First-principles data

GaN₅O₁₄(130) slab in I-4 by r²SCAN+rVV10 (remark: perhaps lowered by a distortion) => surface energy per unit area 0.26 J m-2
beta-BiI(101) slab in C2/m by r²SCAN+rVV10 => surface energy per unit area 0.15 J m-2
Br₂CsF₃MoO(100) slab in C2/m by r²SCAN+rVV10 (remark: perhaps lowered by a distortion) => surface energy per unit area 0.14 J m-2
Heusler MgNi₂Sn(110) slab, MgNi₂Sn-terminated, with MgNi₂Sn beneath by r2SCAN => surface energy per unit area 1.13 J m-2
Rb2Tl4O7 in P-31m, (20-21) surface by r²SCAN+rVV10 (remark: perhaps lowered by a distortion) => surface energy per unit area 0.77 J m-2
CoNi₃Sc₄(110) slab in P4/mmm, 11.0 Å thick layer by PBEsol => surface energy per unit area 1.56 J m-2
AuCrTe₄(10-1) slab in P2/m, terminated by a half layer of Cr, with Te beneath by r²SCAN+rVV10 => surface energy per unit area 0.55 J m-2
InPd₂(210) slab in Pnma, PdIn-terminated, with Pd beneath by r2SCAN => surface energy per unit area 1.20 J m-2